Formula & Symmetry & Theory & Remark & Result \\
\hline
Rb2NiP2 & No. 63 & r²SCAN+rVV10 shifted to the HSE06 gap & - & computed onset above band gap 0.42 eV; onset of direct absorption at 10 per μm 2.51 eV; direct absorption at 589 nm 0.48 per μm; efficiency of an ideal solar cell 0.5 μm thick by direct absorption 15.9 % \\
Bi3FeO & No. 221 & MACE-MPA-0 (machine-learned potential) & not the ground state; without LO-TO splitting & highest zone-center phonon frequency 218 cm⁻¹ \\
HfNi5As & No. 123 & GGA-PBEsol & - & formation energy -0.40 eV per atom \\
MgCd2SSe2 & No. 156 & BLYP & - & volume 23.1 Å³ per atom \\
Mn3P2 & No. 155 & r²SCAN & - & largest atomic moment 3.81 μB; magnetisation 0.00 T; lead of parallel spins over the best other order -277 meV per magnetic atom \\
Bi2NiGeO6 & No. 146 & r²SCAN+U & - & energy above hull 66 meV/atom; density 8.92 g/cm³; formation energy with spin-orbit coupling -1.396 eV/atom \\
BeAl2O4 (100)–Al3Sc (111) interface & - & r²SCAN+rVV10 with HSE06 band edges & - & electron barrier 3.46 eV \\
K4RhO4 & No. 12 & r²SCAN shifted to the HSE06 gap & - & refractive index at 589 nm (at 29° from a) 1.68; refractive index at 589 nm (along b) 2.22; refractive index at 589 nm (at 44° from c) 2.23 \\